First-principles data

Fe2Pd5 [C2/c] | r2SCAN meta-GGA | ρ: 10.60 g/cm3 | energy relative to the most stable decomposition products: 32 meV/atom | cohesion energy: 4.38 eV per atom | N(EF): 0.62 per eV per atom
amorphous GaSnInWOx (Ga:Sn:In:W = 43:26:25:6) | r2SCAN+rVV10 (remark: a learned potential made the glass) | mass density: 6.17 g/cm3